PBEsol+DMFT run on orthorhombic W2Mo2Al3Pt (No. 35) finished: electronic heat capacity coefficient γ = 14.040 mJ/(mol K²)
PBEsol+DMFT run on NbNi2Al8 (Immm), +1.5% biaxial strain in the (100) plane finished: electronic heat capacity coefficient γ = 9.70 mJ/(mol K²)
r²SCAN run on hexagonal LaIr3Si2 (No. 191) finished: energy above hull = 25 meV/atom, cohesive energy = 6.78 eV/atom, states at Fermi level = 0.31 per eV per atom, unenhanced Sommerfeld coefficient = 4.38 mJ/(mol K²), density = 12.72 g/cm³, formation energy with spin-orbit coupling = -0.986 eV/atom
PBEsol+DMFT run on monoclinic CoPtAl2 (No. 4) finished: electronic heat capacity coefficient γ = 12.216 mJ/(mol K²)
r²SCAN run on orthorhombic CuNi3Sn2S8 (No. 44) finished: energy above hull = 42 meV/atom, cohesive energy = 3.88 eV/atom, states at Fermi level = 0.42 per eV per atom, unenhanced Sommerfeld coefficient = 14.0 mJ/(mol K²), density = 4.78 g/cm³, formation energy with spin-orbit coupling = -0.450 eV/atom
PBEsol+DMFT run on Ta4CrW3N4 (I4mm) (remark: doubtful: the k-mesh, or the interpolation on it, may be too coarse) finished: electronic heat capacity coefficient γ = 9.40 mJ/(mol K²)
r²SCAN run on SrCaFe2As2F2 (P4mm) finished: isochoric heat capacity (50 K) = 44.0 J/(mol K), isochoric heat capacity (100 K) = 111.2 J/(mol K), isochoric heat capacity (200 K) = 168.0 J/(mol K), isochoric heat capacity (298 K) = 184.0 J/(mol K), isochoric heat capacity (600 K) = 195.2 J/(mol K), isochoric heat capacity (1000 K) = 198.4 J/(mol K)
r2SCAN+U run on monoclinic Li3V2F8 (No. 14) finished: energy above hull = 41 meV/atom, states at Fermi level = 0.32 per eV per atom, unenhanced Sommerfeld coefficient = 9.8 mJ/(mol K²), density = 3.28 g/cm³